Computed values

| formula | space group | method | Ce(III) 5d level depth below EC (est.) [eV] |
|---|---|---|---|
| vaterite-type YBO3 | C2/c, monoclinic | r2SCAN+U, at the ground state's structure | 0.93 |